Computed values

[r2SCAN] Ba6CuAg (space group P-31c): mean atomic volume = 53.9 Å^3/atom
[PBEsol] MgCdZnS3 (space group Cm): mean atomic volume = 22.0 Å^3/atom
[HSE06] Fe3Ni3Sb2As (space group P-6) (remark: not the ground state): mean atomic volume = 15.2 Å^3/atom
[r2SCAN] GaTaO4 (space group Pna21): mean atomic volume = 10.7 Å^3/atom
[MACE-MPA-0 (machine-learned potential)] Mg3ZnV2O8 (space group R-3m), -2.4% [0001] uniaxial strain: mean atomic volume = 10.8 Å^3/atom
[rVV10] TaWSSe3 (space group P-3m1), under 6 GPa pressure: mean atomic volume = 19.5 Å^3/atom
[r2SCAN] HfV6P4 (space group P-6m2): mean atomic volume = 13.5 Å^3/atom
[r²SCAN+D3(BJ)-ATM] Hf2TiTe6 (space group P-3m1), -1% biaxial strain in the (0001) plane: mean atomic volume = 29.4 Å^3/atom